Calculated properties

Formula & Functional & Remark & Result \\
\hline
β-Al0.5Ga1.5O3/β-Al1.25In0.5Ga0.25O3 on β-Ga2O3(010) & a dielectric-dependent hybrid + spin-orbit coupling & this method failed a lab check: barrier for holes & hole barrier from the first layer into the second layer 0.213 eV \\
HgZnS (50% Hg)/Ge, (110) orientation, at the in-plane lattice constant of GaAs & HSE06 + spin-orbit coupling & - & hole barrier from the first layer into the second layer -1.490 eV; theoretical bandgap of the first layer 1.574 eV; theoretical bandgap of the second layer 0.711 eV \\
β-Al$_{0.25}$In$_{0.25}$Ga$_{1.5}$O$_3$/β-Al$_{0.5}$In$_{0.25}$Ga$_{1.25}$O$_3$, (−201) orientation, at the in-plane lattice constant of β-Al$_{0.5}$Ga$_{1.5}$O$_3$ & a dielectric-dependent hybrid + spin-orbit coupling & this method failed a lab check: barrier for holes & hole barrier from the first layer into the second layer -0.027 eV \\
In$_{0.875}$Al$_{0.125}$P$_{0.3125}$Sb$_{0.6875}$/InAlSb (37.5% In), (001) orientation, at the in-plane lattice constant of In$_{0.4375}$Al$_{0.5625}$Sb & HSE06 + spin-orbit coupling & - & hole barrier from the first layer into the second layer 0.060 eV; theoretical bandgap of the second layer 1.186 eV \\
SrZrO3/La0.5Bi0.5InO3 on KTaO3(001) & a dielectric-dependent hybrid + spin-orbit coupling & - & hole barrier from the first layer into the second layer -1.286 eV; theoretical bandgap of the first layer 5.897 eV; theoretical bandgap of the second layer 4.017 eV \\
InGaSb (12.5% In)/Zn$_{0.625}$Cd$_{0.375}$S$_{0.25}$Te$_{0.75}$, (110) orientation, at the in-plane lattice constant of GaSb & HSE06 + spin-orbit coupling & - & hole barrier from the first layer into the second layer 0.922 eV; theoretical bandgap of the first layer 0.470 eV; theoretical bandgap of the second layer 1.411 eV \\
BaTiO$_3$/KTaO$_3$, (001) orientation, at the in-plane lattice constant of KTaO$_3$ & a dielectric-dependent hybrid + spin-orbit coupling & - & hole barrier from the first layer into the second layer 0.364 eV; theoretical bandgap of the first layer 3.197 eV; theoretical bandgap of the second layer 3.775 eV \\
β-Al0.75In0.25GaO3/β-Al1.5Ga0.5O3 on β-Al0.5Ga1.5O3(001) & a dielectric-dependent hybrid + spin-orbit coupling & this method failed a lab check: barrier for holes & hole barrier from the first layer into the second layer 0.264 eV \\